spinel Cr2CdSe4 (Fd-3m)
functional: r2SCAN+rVV10
magnetic moment: 6.00 μB/formula unit

GaNaSe2 (Pna21)
functional: r2SCAN+rVV10
magnetic moment: 0.00 μB/formula unit

CaAg2Ge2 (I4/mmm)
functional: r²SCAN
magnetic moment: 0.00 μB/formula unit

CuSiO3 (R-3)
functional: HSE06
remark: other calculations of this phase find no net moment
magnetic moment: 1.0 μB/formula unit